Simulation summary

trigonal Mg3Te2I2 (space group P-3m1) by r2SCAN+rVV10 => unit cell volume 207.1 Å³, number of formula units Z 1
monoclinic In4NP2As (space group Pm) by DFT (PBEsol) => volume of the conventional unit cell 185.1 Å³, number of formula units Z 1
C14 MoBe2 (space group P63/mmc) by r2SCAN meta-GGA => conventional cell volume (Z = 4) 124.3 Å³
LiMnO2 (space group Pmmn) by r2SCAN+U => unit cell volume (8 atoms) 73.68 Å³, volume per atom 9.210 Å³
rhombohedral CaZrO3 (space group R-3c) by rigid-ion Morse (force field) => volume of the conventional unit cell (hexagonal axes, Z = 6) 397.7 Å³
MgHg2Zn3Se6 (space group P31m) by PET-OMat-S+D3(BJ) (machine-learned potential) => unit-cell volume 303.9 Å³, number of atoms in the cell 12, volume per atom 25.33 Å³
tetragonal NaCsClI (space group P4/mmm) by r2SCAN+D3(BJ) => unit-cell volume 174.2 Å³, number of formula units Z 1, volume per atom 43.54 Å³
orthorhombic Nb4MoSi (space group Cmmm) by PET-OMat-S (machine-learned potential) => unit-cell volume (12 atoms) 204.1 Å³
Pb2HfTiO6 (space group P4/mmm) by r2SCAN meta-GGA => volume of the conventional unit cell 131.4 Å³, number of atoms in the cell 10
cubic NbFeCoSi (space group F-43m) by PET-OMat-S (machine-learned potential) => cell volume V 204.0 Å³, number of atoms in the cell 16
orthorhombic NbRu2NiAl2 (space group Amm2) by PET-OMat-S (machine-learned potential) => cell volume (Z = 2) 168.9 Å³
tetragonal CuHg2GaTe4 (space group I-42m) by r2SCAN+rVV10 => cell volume V 489.9 Å³, number of atoms in the cell 16
cubic Sr2ScTiO6 (space group Fm-3m) by vdW-DF-cx => cell volume 510.9 Å³, number of formula units Z 4, volume per atom 12.77 Å³
rhombohedral NaNbWO6 (space group R3) by DFT (PBE) => volume of the unit cell (hexagonal axes) 357.5 Å³, number of atoms in the cell 27
hexagonal CdTe by PET-OMat-S (machine-learned potential) => unit cell volume 145.5 Å³, number of atoms in the cell 4
Pd2SeS (space group P-4) by r2SCAN+rVV10 => unit cell volume 295.2 Å³, number of formula units Z 4
rhombohedral CsK2LaI6 (space group R3) by mBEEF => unit cell volume (hexagonal axes, 30 atoms) 1624 Å³
monoclinic PrZn3MnN4 (space group P21/m) by r2SCAN meta-GGA => cell volume V (18 atoms) 229.9 Å³
hexagonal Y3RhGa3Si2 (space group P-62m) by HSE06 hybrid DFT => unit cell volume 171.0 Å³, number of formula units Z 1
tetragonal KYF4 (space group I41/amd) by DFT (PBE) => volume of the unit cell 372.5 Å³, number of formula units Z 4
U2BiN2 (space group I4/mmm) by DFT (PBEsol) => cell volume (10 atoms) 182.9 Å³, volume per atom 18.29 Å³
trigonal CrMoP2 (space group P-3m1) by DFT (PBEsol) => unit cell volume 52.17 Å³, number of formula units Z 1, volume per atom 13.04 Å³
tetragonal B2Sb3N4P (space group I-4m2) by LAK => unit cell volume 288.2 Å³, number of formula units Z 2
monoclinic ScInGa2O6 (space group Cm) by DFT (PBE) => unit-cell volume (Z = 2) 248.4 Å³
trigonal RbK2GdV2O8 (space group P-3m1) by r2SCAN+U => cell volume V (14 atoms) 237.0 Å³
monoclinic VFeB8 (space group P2/m) by DFT (PBE) => volume of the conventional unit cell (10 atoms) 74.70 Å³
cubic CaCu3Rh4O12 (space group Im-3) by r2SCAN meta-GGA => unit cell volume (40 atoms) 403.2 Å³, volume per atom 10.08 Å³
thortveitite-type Sc2Ge2O7 (space group C2/m) by r2SCAN0 => unit cell volume (Z = 2) 269.9 Å³
cubic Ca2SbPO6 (space group Fm-3m) by DFT (PBE) => cell volume V 487.9 Å³, number of formula units Z 4
triclinic C9H4Cl3IO (space group P-1) by r2SCAN+D3(BJ)-ATM => volume of the unit cell (Z = 2) 546.2 Å³
monoclinic AgCdGaS3 (space group Cm) by r2SCAN+rVV10 => volume of the unit cell (Z = 2) 269.9 Å³, volume per atom 22.49 Å³
Fr4RbHg3F12 (space group Im-3m) by r2SCAN meta-GGA => unit cell volume (Z = 2) 838.8 Å³